Simulation summary

At the PBEsol level, trigonal AlCo2Ge2 [P-3m1] (+2% biaxial strain in the (0001) plane, other dimensions held) shows a density of states within about 0.2 eV of the Fermi level of 0.377 states/eV per atom, an energy relative to the unstrained cell of 10.16 meV/atom and a mean in-plane stress, positive in tension of 5.772 GPa.
According to r2SCAN, tetragonal Ti4Rb3F16 [P-4m2] (remark: the magnetic order is undecided) has a largest atomic moment of 0.52 μB, a magnetisation of 0.09 T, a size of the spin polarisation at Fermi level of 100 % and a lead of parallel spins over the best other order of 0.0 meV per magnetic atom.
At the r2SCAN level, hexagonal RuHfSi [P-62m] (remark: has imaginary modes) shows a most imaginary phonon frequency of -84 cm-1 and a highest phonon frequency of 417 cm-1.
At the r2SCAN level, hexagonal ordered Hf2Ge0.5Si0.5C [P-6m2] shows a states at Fermi level with spin-orbit coupling of 0.34 per eV per atom.
At the GW (G0W0@PBEsol) level, trigonal RhCdTlCl6 [P312] (-0.5% biaxial strain in the (10-10) plane) shows a calculated smallest direct gap of 3.339 eV.
At the rVV10 level, a 2D form of monoclinic Ta2Hf3Se10 [C2/m] (1 layer) shows a cleavage energy of 0.43 J/m².
According to r2SCAN, orthorhombic Pd5TiSc2 [Pbam] has a field gradient Vzz (Sc) of -0.32 ×10²¹ V/m², a field gradient's asymmetry (Sc) of 0.13, a quadrupole coupling size (Sc) of 1.71 MHz, a highest NQR line (Sc) of 0.365 MHz, a field gradient Vzz (Ti) of -3.70 ×10²¹ V/m² and a field gradient's asymmetry (Ti) of 0.63.
According to r2SCAN+rVV10, monoclinic niobium(IV) telluride [C2/m] has a states at the Fermi level per eV per atom of its element (Nb 4d) of 0.65, a states at the Fermi level per eV per atom of its element (Te 5s) of 0.010 and a states at the Fermi level per eV per atom of its element (Te 5p) of 0.20.
At the r2SCAN + SOC level, monoclinic H6O2HfF6 [C2/c] shows a valence spin splitting of 0.00 meV, a valence spin splitting coefficient α of 0.00 eV Å, a conduction spin splitting of 0.00 meV and a conduction spin splitting coefficient α of 0.00 eV Å.
According to r2SCAN, monoclinic Hf2CN [C2/m] (at 1.5 GPa) has a lattice constant a of 10.71 Å, a lattice constant b of 3.230 Å, a lattice constant c of 5.591 Å, a density of 13.36 g/cm³, a mean distance to the nearest neighbour of 2.267 Å and a shortest distance from C to its first shell of neighbours of 2.260 Å.
At the r2SCAN + SOC level, Fe4Ni15Zn [P4/mmm] shows a magnetic anisotropy constant of -0.21 MJ/m³, a magnetic anisotropy energy of -0.015 meV per magnetic atom and a spin magnetisation of 1.20 T.
According to r2SCAN+rVV10, glassy Si25.9Zn11.1O63 (remark: a learned potential made the glass) has a harmonic heat capacity (500 K) of 0.820 J/(g K) and a harmonic heat capacity (600 K) of 0.867 J/(g K).
At the r2SCAN level, LaSc2Ga2 [I4/mmm] shows a log moment slope with log volume of 0.26 and a hydrostatic bulk modulus of 65.6 GPa.
At the r2SCAN level, the point defect v_Cu[0] in tetragonal Hg2CuBSe4 [I-4] (Cu-rich) shows a formation energy of 0.38 eV.
At the r2SCAN+rVV10 shifted to the HSE06 gap level, monoclinic C28H26N2O4Ti [C2] shows a refractive index at long wavelengths of 1.81, an electronic permittivity of 3.28, a refractive index at 589 nm of 1.87, a birefringence at long wavelengths of 0.119, a birefringence at 589 nm of 0.152 and a Abbe number of 17.
At the PBEsol level, orthorhombic GaV [Cmcm] (+1.5% biaxial strain in the (001) plane) (remark: without LO-TO splitting) shows a highest zone-center phonon of 308 cm⁻¹.
According to r2SCAN, hexagonal In3Pt2NiLa3 [P-62m] has a superconducting temperature at other mu star (0.10) of 6.2 K and a superconducting temperature at other mu star (0.16) of 3.8 K.
At the r2SCAN+U and HSE06 level, triclinic CuNi2P2O8 [P-1] shows an electronic permittivity of 3.21, an ionic permittivity of 3.37, a refractive index of 1.79, a birefringence of 0.099, a reflectance below the gap of 0.080 and an electronic polarisability of 14.4 Å³ per formula unit.
At the r2SCAN and r2SCAN+rVV10 level, monoclinic Ba3SbP [P21/c] shows a static dielectric constant of 19.2.
At the r2SCAN level, the (011) surface of YMg10Ag2 [Fmmm] (ending in half a plane of Mg over YMg4) shows a work function of 3.73 eV.
At the r2SCAN level, a dilute Si solute in NiCu3 [Pm-3m] (remark: it replaces Cu) shows a heat of solution at saturation of 0.23 eV and a change of volume of 0.1 Å³ per solute atom.
According to r2SCAN, the tetragonal Al3Ir3Mn2 (001) surface [P4/mmm] has a surface energy of 1.83 J/m².
According to r2SCAN+U, orthorhombic CuCs2F4 [Cmce] has a site moments (Cu) of 0.78 μB.
At the r2SCAN level, Ag [Fm-3m] shows an interband ε2 (3 eV) of 0.00 and an interband ε2 (5 eV) of 4.3.